ReB2-type ruthenium diboride
functional: r2SCAN
plasma frequency: 3.70 eV
rms Fermi velocity: 3.45 ×10⁵ m/s
resistivity times mean free path: 15.8 ×10⁻¹⁶ Ω m²
lowest plasma frequency: 2.17 eV
highest plasma frequency: 5.62 eV
resistivity times mean free path along best axis: 7.64 ×10⁻¹⁶ Ω m²

B2Nb4PSn [P-6m2, hexagonal]
functional: r2SCAN
plasma frequency: 3.53 eV
rms Fermi velocity: 4.48 ×10⁵ m/s
resistivity times mean free path: 18.9 ×10⁻¹⁶ Ω m²
lowest plasma frequency: 3.46 eV
highest plasma frequency: 3.56 eV
resistivity times mean free path along best axis: 17.7 ×10⁻¹⁶ Ω m²

As3Sc5 [Pnma, orthorhombic]
functional: r2SCAN
plasma frequency: 1.33 eV
rms Fermi velocity: 1.42 ×10⁵ m/s
resistivity times mean free path: 42.5 ×10⁻¹⁶ Ω m²
lowest plasma frequency: 1.16 eV
highest plasma frequency: 1.48 eV
resistivity times mean free path along best axis: 36.2 ×10⁻¹⁶ Ω m²

InNi3S2Sn [R-3m, rhombohedral]
functional: r2SCAN
plasma frequency: 3.61 eV
rms Fermi velocity: 3.57 ×10⁵ m/s
resistivity times mean free path: 15.3 ×10⁻¹⁶ Ω m²
lowest plasma frequency: 3.15 eV
highest plasma frequency: 3.82 eV
resistivity times mean free path along best axis: 13.6 ×10⁻¹⁶ Ω m²

Au3La2Sn4Zn [P-4m2, tetragonal]
functional: r2SCAN
plasma frequency: 3.74 eV
rms Fermi velocity: 6.93 ×10⁵ m/s
resistivity times mean free path: 27.2 ×10⁻¹⁶ Ω m²
lowest plasma frequency: 1.87 eV
highest plasma frequency: 4.39 eV
resistivity times mean free path along best axis: 20.5 ×10⁻¹⁶ Ω m²

LaPd4Ag2 [I4/mmm]
functional: r2SCAN
plasma frequency: 3.86 eV
rms Fermi velocity: 5.06 ×10⁵ m/s
resistivity times mean free path: 18.3 ×10⁻¹⁶ Ω m²
lowest plasma frequency: 3.85 eV
highest plasma frequency: 3.89 eV
resistivity times mean free path along best axis: 16.8 ×10⁻¹⁶ Ω m²

AuCuGe [P4/nmm, tetragonal]
functional: r2SCAN
plasma frequency: 7.93 eV
rms Fermi velocity: 10.7 ×10⁵ m/s
resistivity times mean free path: 8.67 ×10⁻¹⁶ Ω m²
lowest plasma frequency: 7.26 eV
highest plasma frequency: 8.25 eV
resistivity times mean free path along best axis: 8.11 ×10⁻¹⁶ Ω m²

AgAu6Mn2 [C2/m, monoclinic]
functional: r2SCAN
plasma frequency: 4.63 eV
rms Fermi velocity: 6.80 ×10⁵ m/s
resistivity times mean free path: 16.9 ×10⁻¹⁶ Ω m²
lowest plasma frequency: 3.95 eV
highest plasma frequency: 5.00 eV
resistivity times mean free path along best axis: 14.8 ×10⁻¹⁶ Ω m²

CaLa [Pmmn, orthorhombic]
functional: r2SCAN
plasma frequency: 1.47 eV
rms Fermi velocity: 2.05 ×10⁵ m/s
resistivity times mean free path: 52.2 ×10⁻¹⁶ Ω m²
lowest plasma frequency: 1.31 eV
highest plasma frequency: 1.71 eV
resistivity times mean free path along best axis: 41.3 ×10⁻¹⁶ Ω m²

Al5IrPa [P4/mmm, tetragonal]
functional: r2SCAN
plasma frequency: 3.90 eV
rms Fermi velocity: 3.97 ×10⁵ m/s
resistivity times mean free path: 14.0 ×10⁻¹⁶ Ω m²
lowest plasma frequency: 2.05 eV
highest plasma frequency: 4.55 eV
resistivity times mean free path along best axis: 10.7 ×10⁻¹⁶ Ω m²

BiBr12La7 [R-3m, rhombohedral]
functional: r²SCAN+rVV10
plasma frequency: 1.94 eV
rms Fermi velocity: 4.20 ×10⁵ m/s
resistivity times mean free path: 57.6 ×10⁻¹⁶ Ω m²
lowest plasma frequency: 1.91 eV
highest plasma frequency: 1.96 eV
resistivity times mean free path along best axis: 56.4 ×10⁻¹⁶ Ω m²

TcBe8Al3 [P3m1]
functional: r2SCAN
plasma frequency: 3.13 eV
rms Fermi velocity: 4.14 ×10⁵ m/s
resistivity times mean free path: 22.9 ×10⁻¹⁶ Ω m²
lowest plasma frequency: 1.82 eV
highest plasma frequency: 3.61 eV
resistivity times mean free path along best axis: 17.9 ×10⁻¹⁶ Ω m²

CaAgAuSi2 [I-4m2]
functional: r2SCAN
plasma frequency: 5.61 eV
rms Fermi velocity: 9.49 ×10⁵ m/s
resistivity times mean free path: 15.0 ×10⁻¹⁶ Ω m²
lowest plasma frequency: 5.26 eV
highest plasma frequency: 6.25 eV
resistivity times mean free path along best axis: 12.4 ×10⁻¹⁶ Ω m²

Mg2MnN4Sr [Pmn21, orthorhombic]
functional: r2SCAN
plasma frequency: 0.26 eV
rms Fermi velocity: 0.76 ×10⁵ m/s
resistivity times mean free path: 616 ×10⁻¹⁶ Ω m²
lowest plasma frequency: 0.23 eV
highest plasma frequency: 0.29 eV
resistivity times mean free path along best axis: 557 ×10⁻¹⁶ Ω m²

Ca2MgZn6 [P-3m1, trigonal]
functional: r2SCAN
plasma frequency: 5.57 eV
rms Fermi velocity: 7.78 ×10⁵ m/s
resistivity times mean free path: 13.2 ×10⁻¹⁶ Ω m²
lowest plasma frequency: 5.02 eV
highest plasma frequency: 5.82 eV
resistivity times mean free path along best axis: 12.4 ×10⁻¹⁶ Ω m²

Ba3SnN [Pm-3m]
functional: r²SCAN+rVV10
plasma frequency: 2.85 eV
rms Fermi velocity: 2.95 ×10⁵ m/s
resistivity times mean free path: 19.8 ×10⁻¹⁶ Ω m²
spin polarisation of current: -63 %